Computed values

YRh3Si2 in Imma by r2SCAN+rVV10 => cell volume V 374.2 Å³, number of atoms in the cell 24, volume per atom 15.59 Å³
O6Sb2Sn in C2/c, no. 15 by r2SCAN => unit cell volume (Z = 4) 460.2 Å³